| compound | space group | system | theory | remark | result |
|---|---|---|---|---|---|
| CuAu$_2$F$_6$ | C2/c, monoclinic | - | DFT-r2SCAN | - | max. atomic-sphere spin moment m$_s$ 0.77 Bohr magnetons |
| C$_6$H$_8$FeKN$_3$O$_{10}$ | P2/c, monoclinic | - | r2SCAN+U+rVV10 | - | d$_{NN}$(O–H) 0.97 Å; d$_{NN}$(C–O) 1.24 Å; d$_{NN}$(C–N) 1.32 Å; d$_{NN}$(Fe–N) 2.09 Å; d$_{NN}$(K–O) 2.71 Å |
| Hf3NiP2 | Pnma | - | DFT-r2SCAN | - | Fermi-level density of states g(E$_F$) in the presence of SOC 0.44 per eV per atom; spin-orbit-corrected cohesive energy E$_{coh}$ 6.03 eV atom⁻¹ |
| ordered In$_{0.5}$Ga$_{0.5}$Se | R$\bar{3}$m, rhombohedral | - | DFT-PBEsol | - | calculated E$_g$ 0.00 eV |
| Cs$_2$NdTbTe$_4$ | P$\bar{3}$m1, trigonal | - | DFT-HSE06 | 4f levels left out | calculated E$_g$ 1.89 eV |
| HfB$_2$O$_5$ | P2$_1$/c, monoclinic | - | vdW-DF3-opt2 | - | C$_{33}$ 443 GPa; C$_{44}$ 152 GPa; C$_{66}$ 134 GPa |
| CaNi$_2$Si$_3$ | Cmcm, orthorhombic | - | DFT-r2SCAN | - | E$_{form}$ -0.51 eV atom⁻¹ |
| Ca$_5$SnTe$_6$ | C2/m, monoclinic | - | r2SCAN+rVV10 | - | shear modulus G 26.4 GPa; Young's modulus (Y) 65.7 GPa; transverse contraction ratio 0.24; calculated density 4.67 g/cm^3; bulk modulus (K) 42.3 GPa; universal anisotropy 0.95 |
| spinel cadmium chromium selenide | Fd$\bar{3}$m, cubic | - | PBE0 | - | E$_{form}$ -0.87 eV atom⁻¹ |
| Cs$_3$V$_2$Cl$_9$ | P6$_3$/mmc, hexagonal | at 300 kelvin | r2SCAN+U+rVV10 | - | phonon thermal conductivity 0.60 W/(m K); κ$_L$ (isotopically pure) 0.60 W/(m K); lattice contribution to the thermal conductivity with 100 nm grains 0.50 W/(m K); lattice contribution to the thermal diffusivity 0.43 mm²/s; volumetric heat capacity at constant volume 1.38 MJ/(m³ K); anharmonic phonon linewidth as a percentage of phonon frequency (weighted by heat capacity) 5.1 |
| Sc6Ir5Zn | Immm | - | DFT-r2SCAN | - | elastic constant C$_{44}$ 80.8 GPa; elastic constant C$_{55}$ 43.0 GPa; elastic constant C$_{66}$ 81.0 GPa |
| Cu$_3$V$_4$O$_{12}$ | Im$\bar{3}$, cubic | - | r2SCAN+U | - | E$_{form}$ -1.84 eV atom⁻¹ |